Computed values

Compound  Symmetry  Theory  Density [g/cm³]  Mean distance to the nearest neighbour [Å]  Lattice constant a [Å]  Lattice constant c [Å]  Mean distance from the Ta site to its 6 nearest neighbours [Å]
TaCoO₃  R-3, no. 148  r²SCAN  8.627  2.005  5.316  13.59  2.024